Calculated properties

1. Ag₅SbS₄ (C2/m): DFT-PBEsol unit cell volume 384.6 Å³, number of atoms in the cell 20, volume per atom 19.23 Å³
2. GeSi₄C₅ (R3m): GFN1-xTB (tight binding) unit cell volume (hexagonal axes) 344.4 Å³, number of formula units Z 3, volume per atom 11.48 Å³
3. CaScCu2Ge2 (P-3m1): DFT-PBEsol unit cell volume 106.3 Å³, number of formula units Z 1
4. TaK₂H₇ (C2/c): DFT (r2SCAN) unit cell volume (Z = 4) 453.2 Å³
5. AcN (P63mc): DFT-PBEsol unit cell volume (Z = 2) 96.97 Å³
6. YVO4 (I41/amd): DFT-PBEsol unit cell volume (24 atoms) 315.6 Å³
7. Mg4AgPb3 (P4/mmm): DFT (r2SCAN) unit cell volume 189.2 Å³, number of atoms in the cell 8, volume per atom 23.65 Å³
8. FeCsO₂ (P2₁/c): r2SCAN+U unit cell volume (48 atoms) 958.6 Å³
9. Rh₈Nb (I4/mmm): OFR2 unit cell volume (Z = 2) 250.6 Å³
10. FePd₂Co₂ (R3m): EAM (force field) unit cell volume (hexagonal axes) 193.3 Å³, number of atoms in the cell 15
11. NbWCN (Cm): CHGNet 0.3.0 (machine-learned potential) unit cell volume 87.44 Å³, number of formula units Z 2, volume per atom 10.93 Å³
12. Rh₂IrTi (P4/mmm): r2SCAN+SOC unit cell volume 56.21 Å³, number of formula units Z 1, volume per atom 14.05 Å³
13. AlIn₃Cd₂O₈ (R3̄m): DFT-PBEsol unit cell volume (hexagonal axes) 547.3 Å³, number of formula units Z 3, volume per atom 13.03 Å³
14. Pt₁₂NiO₁₆ (P1̄): r2SCAN+U unit cell volume 354.7 Å³, number of formula units Z 1, volume per atom 12.23 Å³
15. Ag₃Pt₇ (Amm2): MS2 unit cell volume 306.2 Å³, number of formula units Z 2
16. Ca3Ta2O3Se4 (P63): DFT (r2SCAN) unit cell volume (Z = 2) 484.5 Å³
17. OsO₂Cl₂ (I4/mmm): rVV10 unit cell volume 192.2 Å³, number of formula units Z 2
18. TiSiO4 (Cmcm): DFT (r2SCAN) unit cell volume 261.8 Å³, number of formula units Z 4, volume per atom 10.91 Å³
19. Zn₂P₃Cl (C2/c): r2SCAN+rVV10 unit cell volume (24 atoms) 456.5 Å³
20. Ga₃CuGd (I4mm): r2SCAN+rVV10 unit cell volume (10 atoms) 175.6 Å³
21. NaAg3ZrS4 (P-43m): MACE-MPA-0 (machine-learned potential) unit cell volume (9 atoms) 235.0 Å³
22. W₇ZrSi₁₆O₄₈ (C2): r2SCAN+U unit cell volume 1787 Å³, number of formula units Z 2
23. Au5CuSn2 (Pmm2): DFT-PBEsol unit cell volume (8 atoms) 144.4 Å³
24. Se2S2Cl2 (C2/c): r2SCAN+D4 unit cell volume 708.7 Å³, number of atoms in the cell 24
25. Li₂NaCl₃ (Cmc2₁): DFT (r2SCAN) unit cell volume (Z = 4) 547.4 Å³, volume per atom 22.81 Å³
26. VTiLa₂O₆ (P2₁/c): r2SCAN+U unit cell volume 248.6 Å³, number of formula units Z 2
27. Rb2Se2S (Cmc21): r2SCAN+rVV10 unit cell volume (Z = 4) 649.4 Å³
28. hcp Ta (P6₃/mmc): PET-MAD-S 1.6 (machine-learned potential) unit cell volume 37.01 Å³, number of atoms in the cell 2, volume per atom 18.50 Å³
29. GeSiN₂O (Cm): PET-MAD-S 1.6+D3(BJ) (machine-learned potential) unit cell volume 127.0 Å³, number of atoms in the cell 10
30. TiAl₂BaO₆ (I4̄2m): RPBE unit cell volume (20 atoms) 227.3 Å³, volume per atom 11.37 Å³
31. Zr3PbO8 (C222): DFT-PBEsol unit cell volume 352.7 Å³, number of formula units Z 2
32. SnAu₅ (R32): OFR2 unit cell volume (hexagonal axes, Z = 3) 324.3 Å³